{"formula": "germanium difluoride (GeF2)", "sg": "P2_12_12_1", "xc": "rev-vdW-DF2", "cell volume (12 atoms) [Å³]": 188.8, "volume per atom [Å³]": 15.73}
{"formula": "Hf2Zr2GeSi", "sg": "C2", "xc": "r2SCAN", "cell volume [Å³]": 231.6, "number of atoms in the cell": 12}
{"formula": "Hf5Pt3", "sg": "P-4m2", "xc": "r2SCAN", "cell volume [Å³]": 147.7, "number of atoms in the cell": 8}
{"formula": "RbY2AgS4", "sg": "P-6m2", "xc": "rSCAN", "cell volume [Å³]": 195.4, "number of formula units Z": 1}
{"formula": "Ba2Bi2CuZnF14", "sg": "C2/c", "xc": "r2SCAN", "cell volume (80 atoms) [Å³]": 1221}
{"formula": "CaLaCoNbO6", "sg": "Pc", "xc": "r2SCAN", "cell volume [Å³]": 246.6, "number of formula units Z": 2}
{"formula": "Na3ZnB5O10", "sg": "P2_1/c", "xc": "r2SCAN", "cell volume (Z = 4) [Å³]": 851.2}
{"formula": "CdSiBr6", "sg": "R-3", "xc": "r2SCAN", "cell volume (hexagonal axes) [Å³]": 654.7, "number of formula units Z": 3}